Nd4ON3 (space group Pm-3m); a learned potential, quasi-harmonic to first order, on a structure that the potential relaxed and DFT didn't; mean linear thermal expansion at 300 K by a learned potential: 8.3 10⁻⁶/K; mean linear thermal expansion from 300 to 1000 K by a learned potential: 9.1 10⁻⁶/K; mean Grüneisen parameter at 300 K by a learned potential: 1.65; thermal pressure coefficient at 300 K by a learned potential: 3.73 MPa/K; thermal expansion along a at 300 K by a learned potential: 8.3 10⁻⁶/K; thermal expansion along b at 300 K by a learned potential: 8.3 10⁻⁶/K